First-principles data

Sr4RhAg3 [Pmm2] by DFT-r2SCAN -> field gradient Vzz (Rh) -3.15 ×10²¹ V/m², field gradient's asymmetry (Rh) 0.81